Computed values

According to PBEsol, the yttrium zirconium nitride Y2Zr2N3 (space group R-3m) has a mass per unit volume of 6.36 g/cm³, a ΔE vs. competing phases of 58 meV per atom and a D(EF) of 0.59 per eV per atom.